Formula, Symmetry, Case, Method, Result
monoclinic Sc₃Au₄Zn₂, "C2/m, monoclinic", -, r2SCAN, calculated band gap with spin-orbit coupling 0.00 eV
(Bi₀.₉₃₇₅La₀.₀₆₂₅)₂S₃, "Pnma, orthorhombic", random mixed crystal, HSE06, calculated band gap with spin-orbit coupling 1.58 eV; calculated least direct gap 2.21 eV
orthorhombic La₂Pt₈Sn, "Amm2, orthorhombic", -, r2SCAN, calculated band gap with spin-orbit coupling 0.00 eV
cubic Ta₄Ni₂N, "Fd3̄m, cubic", -, r2SCAN, calculated band gap with spin-orbit coupling 0.00 eV